When Bi2RhTi6 (space group P-62m) is calculated with r2SCAN, the Ti 3d partial density of states at the Fermi level per eV per Ti atom is 0.59, the Rh 4d partial density of states at the Fermi level per eV per Rh atom is 0.18, the Bi 6s partial density of states at the Fermi level per eV per Bi atom is 0.003 and the Bi 6p partial density of states at the Fermi level per eV per Bi atom is 0.038.
When Zn6AgCa2 (space group Fm-3m) is calculated with r2SCAN, the Ca 3d partial density of states at the Fermi level per eV per Ca atom is 0.81, the Ag 4d partial density of states at the Fermi level per eV per Ag atom is 0.037 and the Zn 3d partial density of states at the Fermi level per eV per Zn atom is 0.007.
When HfSe5 (space group Cmcm) is calculated with r2SCAN+rVV10, the Hf 5d partial density of states at the Fermi level per eV per Hf atom is 0.001 and the Se 4p partial density of states at the Fermi level per eV per Se atom is 0.004.
We ran r2SCAN on Ag13Pt2 (space group P-1) and found that its Pt 5d partial density of states at the Fermi level per eV per Pt atom is 0.33 and its Ag 4d partial density of states at the Fermi level per eV per Ag atom is 0.038.
When In3NiCa3Ge2 (space group P-62m) is calculated with r2SCAN, the Ca 3d partial density of states at the Fermi level per eV per Ca atom is 0.17, the Ni 3d partial density of states at the Fermi level per eV per Ni atom is 0.16, the In 5s partial density of states at the Fermi level per eV per In atom is 0.042, the In 5p partial density of states at the Fermi level per eV per In atom is 0.24, the Ge 4s partial density of states at the Fermi level per eV per Ge atom is 0.005 and the Ge 4p partial density of states at the Fermi level per eV per Ge atom is 0.28.
When NiLaSb2 (space group I4/mmm) is calculated with r2SCAN, the La 5d partial density of states at the Fermi level per eV per La atom is 0.56, the La 4f partial density of states at the Fermi level per eV per La atom is 0.13, the Ni 3d partial density of states at the Fermi level per eV per Ni atom is 0.92, the Sb 5s partial density of states at the Fermi level per eV per Sb atom is 0.031 and the Sb 5p partial density of states at the Fermi level per eV per Sb atom is 0.44.
When Ga3Zn4NiSr2 (space group P-4m2) is calculated with r2SCAN, the Sr 4d partial density of states at the Fermi level per eV per Sr atom is 0.43, the Ni 3d partial density of states at the Fermi level per eV per Ni atom is 0.70, the Zn 3d partial density of states at the Fermi level per eV per Zn atom is 0.013, the Ga 4s partial density of states at the Fermi level per eV per Ga atom is 0.039 and the Ga 4p partial density of states at the Fermi level per eV per Ga atom is 0.55.
When LiBaUTe3 (space group Cmcm) is calculated with r2SCAN+rVV10, the Ba 5d partial density of states at the Fermi level per eV per Ba atom is 0.006, the U 6d partial density of states at the Fermi level per eV per U atom is 0.008, the U 5f partial density of states at the Fermi level per eV per U atom is 0.20, the Te 5s partial density of states at the Fermi level per eV per Te atom is 0.00 and the Te 5p partial density of states at the Fermi level per eV per Te atom is 0.004.
We ran r2SCAN on ZnPtPd2 (space group P4/mmm) and found that its Pd 4d partial density of states at the Fermi level per eV per Pd atom is 0.37, its Pt 5d partial density of states at the Fermi level per eV per Pt atom is 0.88 and its Zn 3d partial density of states at the Fermi level per eV per Zn atom is 0.007.
When WMn2Ge (space group I4/mmm) is calculated with r2SCAN, the Mn 3d partial density of states at the Fermi level per eV per Mn atom is 0.42, the W 5d partial density of states at the Fermi level per eV per W atom is 0.59, the Ge 4s partial density of states at the Fermi level per eV per Ge atom is 0.007 and the Ge 4p partial density of states at the Fermi level per eV per Ge atom is 0.097.
We ran r2SCAN on Co3Gd2Si5 (space group Ibam) and found that its Gd 5d partial density of states at the Fermi level per eV per Gd atom is 0.49, its Gd 4f partial density of states at the Fermi level per eV per Gd atom is 0.034, its Co 3d partial density of states at the Fermi level per eV per Co atom is 0.75 and its Si 3p partial density of states at the Fermi level per eV per Si atom is 0.24.
When Sn2In5 (space group C2/m) is calculated with r2SCAN, the In 5s partial density of states at the Fermi level per eV per In atom is 0.11, the In 5p partial density of states at the Fermi level per eV per In atom is 0.26, the Sn 5s partial density of states at the Fermi level per eV per Sn atom is 0.072 and the Sn 5p partial density of states at the Fermi level per eV per Sn atom is 0.38.
When IrYB4 (space group Cmmm) is calculated with r2SCAN, the Y 4d partial density of states at the Fermi level per eV per Y atom is 0.17, the Ir 5d partial density of states at the Fermi level per eV per Ir atom is 0.38 and the B 2p partial density of states at the Fermi level per eV per B atom is 0.11.
We ran r2SCAN on InRuY2C (space group P4/mmm) and found that its Y 4d partial density of states at the Fermi level per eV per Y atom is 0.53, its Ru 4d partial density of states at the Fermi level per eV per Ru atom is 0.81, its In 5s partial density of states at the Fermi level per eV per In atom is 0.053, its In 5p partial density of states at the Fermi level per eV per In atom is 0.44 and its C 2p partial density of states at the Fermi level per eV per C atom is 0.19.
We ran r2SCAN on Ni2La2Ge (space group C2/c) and found that its La 5d partial density of states at the Fermi level per eV per La atom is 0.42, its La 4f partial density of states at the Fermi level per eV per La atom is 0.053, its Ni 3d partial density of states at the Fermi level per eV per Ni atom is 0.30, its Ge 4s partial density of states at the Fermi level per eV per Ge atom is 0.027 and its Ge 4p partial density of states at the Fermi level per eV per Ge atom is 0.22.
When Ir3RhLa2As4 (space group P-4m2) is calculated with r2SCAN, the La 5d partial density of states at the Fermi level per eV per La atom is 0.56, the La 4f partial density of states at the Fermi level per eV per La atom is 0.11, the Rh 4d partial density of states at the Fermi level per eV per Rh atom is 0.75, the Ir 5d partial density of states at the Fermi level per eV per Ir atom is 0.50, the As 4s partial density of states at the Fermi level per eV per As atom is 0.039 and the As 4p partial density of states at the Fermi level per eV per As atom is 0.29.